Calculated properties

According to r2SCAN+rVV10, C22H32Na2O16 (P-1) has a bulk modulus of 22 GPa.
According to r2SCAN+U, double perovskite FeCoLa2O6 (R-3, rhombohedral) has an electron mass (in the ab plane) of 1.3 m_e and an electron mass (along c) of 1.3 m_e.
At the DFT (r2SCAN) level, Ca3LiSi2N5 (C2/c, monoclinic) shows a hole mass (at 19° from [101]) of 0.98 m_e, a hole mass (at 18° from [10−1]) of 1.4 m_e and a hole mass (along b) of 13 m_e.
At the DFT (r2SCAN) level, Ga3Mg2Sc (P4/mmm, tetragonal) shows a quadrupole coupling size (Mg) of 0.782 MHz and a highest NQR line (Mg) of 0.235 MHz.
According to DFT (r2SCAN), AgPtAsS2 (Cmc21) has an energy above hull of 0.0 meV/atom, a cohesive energy of 3.84 eV/atom, a density of 7.57 g/cm³ and a formation energy with spin-orbit coupling of -0.371 eV/atom.
At the r2SCAN+U level, VScLiCl6 (P-31c, trigonal) shows a field gradient Vzz (Cl) of -7.72 ×10²¹ V/m², a field gradient's asymmetry (Cl) of 0.17, a quadrupole coupling size (Cl) of 15.3 MHz and a highest NQR line (Cl) of 7.66 MHz.
At the r2SCAN+D3(BJ)-ATM level, In2Ti6N (P-3m1, trigonal) (lattice fixed to that of Ti6Al2N) shows a density of states within about 0.2 eV of the Fermi level of 0.990 states/eV per atom.
At the MS0 level, Pt7NiSi8 (Pm) shows a density of states within about 0.4 eV of the Fermi level of 0.256 states/eV per atom.
According to r2SCAN+rVV10, Ag2MnGeTe4 (I-42m) has a largest spin moment within a sphere of 4.36 μB.
According to DFT (r2SCAN), the (110) face of HfCa16Ge15N32 (I-4, tetragonal) has a surface energy of 1.44 J/m².
At the DFT (r2SCAN) level, ZnPt2Co (Cmmm, orthorhombic) shows a plasma frequency of 5.05 eV, a rms Fermi velocity of 5.66 ×10⁵ m/s, a resistivity times mean free path of 11.5 ×10⁻¹⁶ Ω m², a lowest plasma frequency of 3.81 eV, a highest plasma frequency of 6.15 eV and a resistivity times mean free path along best axis of 7.22 ×10⁻¹⁶ Ω m².
According to r2SCAN+rVV10, amorphous Si58Y28B14 oxynitride with 48% N (remark: a learned potential made the glass) has a mean Born charge (B) of 2.01 e, a mean Born charge (N) of -2.36 e, a mean Born charge (O) of -2.05 e, a mean Born charge (Si) of 3.21 e and a mean Born charge (Y) of 3.69 e.
According to DFT (r2SCAN), a neutral vacancy on the W sublattice in W2HoLiO8 (P2/c, monoclinic) (remark: 4f moments left out) has a change of the net moment by a vacancy of 0.00 μB.
At the DFT (r2SCAN) level, Zn2NiTi (F-43m, cubic) shows a bulk modulus of 148 GPa.
At the hybrid DFT (HSE06) level, Li2BaAs2 (I4/mmm) shows a volume of 21.8 Å³ per atom.
According to hybrid DFT (HSE06), K substituting for Ba in Ba3Bi2P4O16 (C2/c, monoclinic) (crystallographic site 8f, atomic coordinates (0.22, 0.06, 0.77)) (remark: further charges may be stable) has a transition level above valence band (0/-1) of 0.73 eV and a transition level below conduction band (0/-1) of 4.80 eV.
According to DFT (r2SCAN), Ta2S (Pbcm, orthorhombic) (300 K) has a median speed (heat carriers along the worst direction) of 1.3 km/s and a median lifetime (heat carriers along the worst direction) of 29 ps.
At the r2SCAN+SOC level, holes in Mg5SrSb4 (P-3m1, trigonal) (remark: The undoped crystal's own electrons and holes change the coefficient by 10 μV/K or more up to 10¹⁸ per cm³ at 600 K and up to 10¹⁹ at 900 K, and the second set's often at heavier doping and lower temperature too. Those values hang on the gap, and on giving electrons and holes the same relaxation time. r2SCAN usually makes a gap too narrow. HSE06 gives these bands a gap of 0.71 eV) shows a highest power factor over relaxation time (300 K) of 2.9 ×10¹⁰ W/(m K² s).
According to hybrid DFT (HSE06), Cs2SnO3 (Cmcm) has a calculated least direct gap of 4.19 eV.
According to DFT (r2SCAN), RhLa6Ge2S14 (P1, triclinic) has an electron mass (at 6° from the normal to the bc plane) of 1.8 m_e, an electron mass (at 2° from b) of 2.1 m_e and an electron mass (at 7° from the normal to the ab plane) of 7.5 m_e.
At the r2SCAN+rVV10 level, TeSeO4 (P21, monoclinic) shows a shear modulus of 27 GPa and a Young's modulus of 64 GPa.
According to WC, CsYS2 (R-3m) (on the lattice of CsLaS2) has a calculated smallest direct gap of 2.651 eV.
At the DFT (r2SCAN) level, GaRhRuY2 (Imm2, orthorhombic) shows a field gradient Vzz (Y) of -6.52 ×10²¹ V/m², a field gradient's asymmetry (Y) of 0.50, a field gradient Vzz (Ru) of -14.2 ×10²¹ V/m², a field gradient's asymmetry (Ru) of 0.50, a quadrupole coupling size (Ru) of 158 MHz and a highest NQR line (Ru) of 45.3 MHz.
According to r2SCAN shifted to the HSE06 gap, ZnSmPO (R-3m, rhombohedral) has a refractive index at 589 nm (across c) of 3.01 and a refractive index at 589 nm (along c) of 2.99.